1. Pb2LuAl3O8 in #224: r2SCAN bulk modulus K 110 GPa
2. ScNbNi2Sn2 in R3m: r2SCAN bulk modulus K 129 GPa
3. ordered Hf0.25Zr0.75O2 in #121: r2SCAN bulk modulus K 190 GPa
4. NaC2O3N2H3 in P21/m: r2SCAN bulk modulus K 32 GPa
5. V2MnRh3 in #65: r2SCAN bulk modulus K 203 GPa
6. 6H-LiBa3Ir2O9: r2SCAN bulk modulus K 89 GPa
7. Ba2AgAu3Ge4 in #115: r2SCAN bulk modulus K 73 GPa
8. BaTi4Te8 in #166: r2SCAN+rVV10 bulk modulus K 28 GPa
9. Na2NiTiO4 in #15: r2SCAN+U bulk modulus K 126 GPa
10. C20H24Cl2N8Ru in I4: r2SCAN+rVV10 bulk modulus K 12 GPa
11. HfIrNi in #63: SevenNet-0 (machine-learned potential) bulk modulus K 196 GPa
12. monoclinic praseodymium aluminum borate: r2SCAN bulk modulus K 197 GPa
13. YCu4Zn8 in #139: r2SCAN bulk modulus K 111 GPa
14. YNiGa in #194: r2SCAN bulk modulus K 94 GPa
15. Pd3AuBi2Sb6 in R-3: r2SCAN bulk modulus K 88 GPa
16. Zr3PS4 in #166: r2SCAN bulk modulus K 33 GPa
17. Ag2Fe(BO3)2 in #2: r2SCAN+U bulk modulus K 123 GPa
18. ZrTa2AlC2 in #194: r2SCAN bulk modulus K 209 GPa
19. Ta2NiAl3 in P63/mmc: PBEsol bulk modulus K 180 GPa
20. Ti2RuPdSb2 in #122: r2SCAN bulk modulus K 145 GPa
21. Ca3GaN in #221: r2SCAN bulk modulus K 55 GPa
22. CaTc(BO3)2 in #148: r2SCAN bulk modulus K 134 GPa
23. Sc4Ti9C11 in R-3m: r2SCAN bulk modulus K 164 GPa
24. Zr4Ru2NiGa in #166: SevenNet-0 (machine-learned potential) bulk modulus K 137 GPa
25. Sc2Te in #139: r2SCAN bulk modulus K 75 GPa
26. CoIr4Zn in #123: PBEsol bulk modulus K 286 GPa
27. Hf8Ru3Pt in P4/mmm: PET-OMat-S (machine-learned potential) bulk modulus K 151 GPa
28. BaPr3Cu4 in #47: r2SCAN+rVV10 bulk modulus K 31 GPa
29. Pd3Ga2 in #139: r2SCAN bulk modulus K 161 GPa
30. Ca6PbO8 in #225: r2SCAN bulk modulus K 102 GPa
31. Ba2InGaO5 in #36: r2SCAN bulk modulus K 81 GPa
32. Y3S4 in P63/m: r2SCAN bulk modulus K 54 GPa